First-principles data

Crystal, Symmetry, Theory, Result
Ag2TeSe2, "C2/m, monoclinic", r2SCAN+rVV10, mean Bader charge (Ag) 0.29 e; mean Bader charge (Te) 0.40 e; mean Bader charge (Se) -0.49 e
strontium niobium oxide Sr5Nb4O15, "P-3c1, trigonal", r2SCAN, mean Bader charge (Sr) 1.64 e; mean Bader charge (Nb) 2.82 e; mean Bader charge (O) -1.30 e
lithium gadolinium ytterbium sulfide LiGdYbS3, "C2/m, monoclinic", r2SCAN, mean Bader charge (Li) 0.89 e; mean Bader charge (Gd) 1.86 e; mean Bader charge (Yb) 1.62 e; mean Bader charge (S) -1.45 e
Sc3Ir3Ge2Si, "P-62m, hexagonal", r2SCAN, mean Bader charge (Sc) 1.62 e; mean Bader charge (Ir) -1.32 e; mean Bader charge (Ge) -0.84 e; mean Bader charge (Si) 0.75 e
intermetallic MgRh3Ir2, "C2/m, monoclinic", r2SCAN, mean Bader charge (Mg) 1.60 e; mean Bader charge (Rh) -0.34 e; mean Bader charge (Ir) -0.30 e
intermetallic Nb14IrGa, "Cmmm, orthorhombic", r2SCAN, mean Bader charge (Nb) 0.19 e; mean Bader charge (Ir) -1.90 e; mean Bader charge (Ga) -0.74 e
intermetallic ScTiCu4Al2, "I41/amd, tetragonal", r2SCAN, mean Bader charge (Sc) 1.49 e; mean Bader charge (Ti) 1.35 e; mean Bader charge (Cu) -1.23 e; mean Bader charge (Al) 1.04 e
intermetallic Ti4RhGa3, "P4/mmm, tetragonal", r2SCAN, mean Bader charge (Ti) 1.11 e; mean Bader charge (Rh) -1.55 e; mean Bader charge (Ga) -0.97 e
Y2MgAg4Al3, P-4m2, r2SCAN, mean Bader charge (Y) 1.71 e; mean Bader charge (Mg) 1.49 e; mean Bader charge (Ag) -1.86 e; mean Bader charge (Al) 0.84 e
K2GeF6, "P-3m1, trigonal", r2SCAN, mean Bader charge (K) 0.91 e; mean Bader charge (Ge) 2.79 e; mean Bader charge (F) -0.77 e
scandium ruthenium germanide Sc4Ru3Ge, "R-3m, rhombohedral", r2SCAN, mean Bader charge (Sc) 1.49 e; mean Bader charge (Ru) -1.54 e; mean Bader charge (Ge) -1.34 e
SrYNi2Si4, Amm2, r2SCAN, mean Bader charge (Sr) 1.31 e; mean Bader charge (Y) 1.71 e; mean Bader charge (Ni) -0.84 e; mean Bader charge (Si) -0.33 e
titanium vanadium aluminum carbide TiV3Al2C2, "P3m1, trigonal", r2SCAN, mean Bader charge (Ti) 1.37 e; mean Bader charge (V) 1.05 e; mean Bader charge (Al) -0.43 e; mean Bader charge (C) -1.83 e
calcium titanium sulfide CaTi8S16, "P-3m1, trigonal", r2SCAN+rVV10, mean Bader charge (Ca) 1.54 e; mean Bader charge (Ti) 1.83 e; mean Bader charge (S) -1.01 e
intermetallic La2GaAl, "P4/mmm, tetragonal", r2SCAN, mean Bader charge (La) 1.15 e; mean Bader charge (Ga) -1.20 e; mean Bader charge (Al) -1.11 e
yttrium silver oxide YAgO2, "P63/mmc, hexagonal", r2SCAN, mean Bader charge (Ag) 0.48 e; mean Bader charge (Y) 2.23 e; mean Bader charge (O) -1.35 e
Mn3(PO4)2, P-1, r2SCAN+U, mean Bader charge (Mn) 1.59 e; mean Bader charge (P) 3.87 e; mean Bader charge (O) -1.56 e
intermetallic Rh7Pt5, "C2/m, monoclinic", r2SCAN, mean Bader charge (Rh) 0.15 e; mean Bader charge (Pt) -0.22 e
barium selenide Ba4Se, "Pm-3m, cubic", r2SCAN+rVV10, mean Bader charge (Ba) 0.39 e; mean Bader charge (Se) -1.56 e
calcium niobium oxide Ca5Nb4O15, "P-3m1, trigonal", r2SCAN, mean Bader charge (Ca) 1.65 e; mean Bader charge (Nb) 2.85 e; mean Bader charge (O) -1.31 e
rubidium aluminum fluoride RbAlF4, "Pmmn, orthorhombic", r2SCAN, mean Bader charge (Rb) 0.92 e; mean Bader charge (Al) 2.65 e; mean Bader charge (F) -0.89 e
intermetallic Fe5Ir3, "Cmmm, orthorhombic", r2SCAN, mean Bader charge (Fe) 0.59 e; mean Bader charge (Ir) -0.98 e
intermetallic Hf4Zr3Ti, "Pmm2, orthorhombic", r2SCAN, mean Bader charge (Hf) 0.21 e; mean Bader charge (Zr) -0.28 e; mean Bader charge (Ti) 0.02 e
tavorite LiCr(PO4)F, -, r2SCAN+U, mean Bader charge (Li) 0.92 e; mean Bader charge (Cr) 2.02 e; mean Bader charge (P) 3.89 e; mean Bader charge (O) -1.52 e; mean Bader charge (F) -0.75 e
intermetallic Au4InBi, "F-43m, cubic", r2SCAN, mean Bader charge (Au) -0.29 e; mean Bader charge (In) 0.63 e; mean Bader charge (Bi) 0.53 e
intermetallic LiPt, "P-6m2, hexagonal", r2SCAN, mean Bader charge (Li) 0.86 e; mean Bader charge (Pt) -0.86 e
intermetallic Ag8In4Ga, "Pmm2, orthorhombic", r2SCAN, mean Bader charge (Ag) -0.19 e; mean Bader charge (In) 0.35 e; mean Bader charge (Ga) 0.09 e
NaAt, Fm-3m, r2SCAN+rVV10, mean Bader charge (Na) 0.86 e; mean Bader charge (At) -0.86 e
LaMgRu2Ge2, P4mm, r2SCAN, mean Bader charge (La) 1.43 e; mean Bader charge (Mg) 1.48 e; mean Bader charge (Ru) -0.81 e; mean Bader charge (Ge) -0.64 e
intermetallic Hf8Ni21, "P-1, triclinic", r2SCAN, mean Bader charge (Hf) 1.61 e; mean Bader charge (Ni) -0.61 e
gadolinium osmium boride Gd2OsB6, "Pbam, orthorhombic", r2SCAN, mean Bader charge (Gd) 1.60 e; mean Bader charge (Os) -0.10 e; mean Bader charge (B) -0.52 e
La3Au2Sn4, C2/m, r2SCAN, mean Bader charge (La) 1.54 e; mean Bader charge (Au) -1.24 e; mean Bader charge (Sn) -0.54 e